Simulation summary

[PBEsol+DMFT] Ni3Pb (Pm-3m): electronic specific heat coefficient = 9.516 mJ/(mol K²)
[PBEsol+DMFT] NbWPt2 (Pmmm): electronic specific heat coefficient = 8.192 mJ/(mol K²)
[PBEsol+DMFT] AgCo4Ti3 (C2/m): electronic specific heat coefficient = 20.712 mJ/(mol K²)
[PBEsol+DMFT] Ruddlesden–Popper V2Sr3O7, +2.4% uniaxial deformation along [100]: electronic specific heat coefficient = 21.46 mJ/(mol K²)
[PBEsol+DMFT] Co5Ta4, (100) surface slab, approximately 12 Å thick, {110} in cubic notation, with ruthenium replacing the outermost cobalt: electronic specific heat coefficient = 25.929 mJ/(mol K²)
[PBEsol+DMFT] Al4CuCo5 (P4/mmm), under 2.5 GPa pressure: electronic specific heat coefficient = 20.07 mJ/(mol K²)
[PBEsol+DMFT] Co4AgRu5 (P4/mmm): electronic specific heat coefficient = 58.59 mJ/(mol K²)
[PBEsol+DMFT] CoCuSr2Si2 (P-4m2): electronic specific heat coefficient = 14.040 mJ/(mol K²)